Computed values

compound; space group; functional; result
Cd5STe3Se; P1, #1; HSE; average nearest-neighbor distance around Se (CN = 4) 2.677 Å
Cd4Mg2SeSTe4; C2, #5; GGA-PBEsol; "average nearest-neighbor distance around Se (CN = 4) 2.693 Å; average nearest-neighbor distance around S (CN = 4) 2.591 Å"